First-principles data

SrYF5 (space group C2/c), O on F's site, site 4e at 0 0.88 0.25; r²SCAN with HSE06 band edges; acceptor ionization energy (0/-): 4.00 eV; Ec − ε(0/-): 5.49 eV
P63/mmc CrSb(10-10) on P-4m2 Si3Ge(210) [diamond structure (310)]; r²SCAN+rVV10 with HSE06 band edges (remark: this method failed a lab check: a barrier's change between two metals on one substrate); Schottky barrier to the conduction band: 0.50 eV; Schottky barrier to the valence band: 0.33 eV
C1 Ca1 O3(0001) (space group P321), terminated by a half layer of Ca over CO3; r²SCAN; surface formation energy: 0.73 J/m^2 [experimental value: C1 Ca1 O3 (R-3c): surface energy = 0.23 J/m² (single crystal, solid-vapour)]
ordered In0.5Al0.5P0.5Sb0.5 (space group P2_1/m), -2% (001) biaxial strain; SG4; DOS near EF (about ±0.2 eV): 0.331 states/eV per atom
Cu4 Ni1 Pt3 (space group Immm); r²SCAN; rigidity modulus: 68.8 GPa; modulus of elasticity in tension: 185 GPa; Poisson's ratio ν: 0.35; mass per unit volume: 14.4 g/cc; hydrostatic bulk modulus: 199 GPa; universal anisotropic index: 1.0
MoMn2C (space group Cmcm); r²SCAN; mass per unit volume: 8.16 g/cc; decomposition energy ΔEd (compound minus competing phases): 141 meV/atom; E_coh: 4.88 eV per atom; electronic density of states at the Fermi level N(EF): 0.61 per eV per atom
V(110) coating on rutile-type TiO2(101); r²SCAN+rVV10 (remark: this method failed a lab check: a work of adhesion's change between two substrates); work of separation W_sep: 3.32 J/m^2; metal–substrate work of adhesion Wa (not exceeding 2σ_metal): 3.32 J/m^2; angle of contact: 82 °
Ga1 Mg2 (space group Pnma); r²SCAN; density of states at the Fermi level: 0.32 per eV per atom
Fe1 Ta1 Te3 (space group P2_1/m), neutral missing Fe atom (v_Fe), Fe-rich limit; r²SCAN+rVV10; formation energy before relaxation: 0.72 eV
Ge3 La2 Rh4 Sc1 (space group P-4m2); r²SCAN (remark: metallic, and in good metals electrons carry most of the heat); K/μ: 3.12; vl: 4.73 km s⁻¹; transverse elastic wave velocity vt: 2.24 km s⁻¹; average sound speed v_avg: 2.52 km s⁻¹; characteristic Debye temperature Θ: 281 K; κ_min: 0.72 W m-1 K-1
Ba1 Cr2 O5 Pb1 (space group P1); r²SCAN+U; mass per unit volume: 6.51 g/cc; decomposition energy ΔEd (compound minus competing phases): 76 meV/atom
BaSc2Zr2Sb2S (space group I4/mmm); r²SCAN; mass per unit volume: 5.62 g/cc; decomposition energy ΔEd (compound minus competing phases): 73 meV/atom; E_coh: 4.86 eV per atom; electronic density of states at the Fermi level N(EF): 0.65 per eV per atom
SrPt3In2 (space group P6/mmm); r²SCAN; orbital-resolved DOS at EF for Sr 4d (eV⁻¹ per Sr atom): 0.17; orbital-resolved DOS at EF for Pt 5d (eV⁻¹ per Pt atom): 0.17; orbital-resolved DOS at EF for In 5s (eV⁻¹ per In atom): 0.052; orbital-resolved DOS at EF for In 5p (eV⁻¹ per In atom): 0.29
amorphous Zr58Hf27La15 oxynitride with 28% N; r²SCAN+rVV10 (remark: a learned potential made the glass); average Z*(Hf): 4.90 e; average Z*(La): 4.35 e; average Z*(N): -3.33 e; average Z*(O): -2.70 e; average Z*(Zr): 5.00 e
InRhPdZn (space group F-43m); r²SCAN; DOS near EF (about ±0.2 eV): 0.467 states/eV per atom; average Fermi velocity: 5.596 10⁵ m/s
Ga2 In1 La3 Rh2 (space group Amm2); GGA-PBEsol; calculated band-gap energy: 0.00 eV
B7N4P3 (space group Cm), sheet, 2 layers; HSE06+D3; cleavage energy: 0.28 J/m^2
Ac3 Np1 Rb3 S8 (space group R-3m); r²SCAN+rVV10; rubidium electric field gradient (Vzz): -4.18 ×10²¹ V/m²; EFG asymmetry parameter η at the Rb site: 0.04; abs(CQ) for Rb: 13.5 MHz; highest Rb NQR frequency: 6.75 MHz; actinium electric field gradient (Vzz): 20.9 ×10²¹ V/m²; EFG asymmetry parameter η at the Ac site: 0.33
beta-SiB3, Be at the B position (Be_B); r²SCAN, against HSE06's band edges; donor CTL below the CB minimum: 1.52 eV; energy of the defect's acceptor level (E_VBM = 0): 1.52 eV; depth ΔE of the deepest defect level from the closer of Ec and Ev: 0.66 eV
a-Al2O3 with a crystalline Ti3ScN4 metal gate, with 4.5 O/nm² at the interface; r²SCAN (remark: a learned potential made the glass); work function of the metal surface exposed by separating the interface: 5.624 eV
K2 Mg1 Te2 (space group Ibam); r²SCAN+rVV10; formation energy from the elements: -1.23 eV per atom
Al4 Ga1 Ni1 (space group I4_1/amd); r²SCAN; rigidity modulus: 63.4 GPa; modulus of elasticity in tension: 157 GPa; Poisson's ratio ν: 0.24; mass per unit volume: 4.00 g/cc; hydrostatic bulk modulus: 101 GPa; universal anisotropic index: 0.33
SnO2 (space group Fd-3m); r²SCAN; bulk modulus: 88 GPa [experimental value: SnO2 (rutile, P42/mnm): bulk modulus = 218 GPa (K' fixed at 7)]
Zr5Ga2C3 (space group R-3m); r²SCAN; bulk modulus: 147 GPa
Ag2 Al1 Mg1 Te4 (space group I-4); r²SCAN+rVV10; total DOS at the Fermi energy calculated with SOC: 0.74 per eV per atom
Co4 Ga5 Ni1 (space group P4/mmm); r²SCAN; (ρλ)_max (worst transport axis): 15.3 ×10⁻¹⁶ Ω m²
O12 V1 Y6 (space group R-3); r²SCAN; atomic volume: 13.1 Å3/atom
cotunnite-type BaF2; r²SCAN with HSE06 band edges (remark: only lower bounds); p-type pinning energy E_pin(p) − E_VBM: 0.29 eV; EC − EF at the n-type dopability limit: 0.72 eV
Ta13Mo3 (space group Amm2), neutral Ta vacancy (site 5 of 7), 32-atom cell; HSE06; DOS near EF (about ±0.4 eV): 0.886 states/eV per atom
Ba6 Nb4 O18 Sn1 (space group R-3m); r²SCAN; energy above the hull (EAH): 0.0 meV/atom; E_coh: 6.27 eV per atom; mass per unit volume: 6.39 g/cc; E_form (SOC): -3.085 eV per atom
Au1 Cd1 Sc2 (space group P4/mmm); r²SCAN; calculated band-gap energy: 0.00 eV
C1 N2 Ti2 V1 (space group I4mm), P at the C position (P_C), on 1 of 5 sublattice sites; r²SCAN; ΔE_sub: 2.46 eV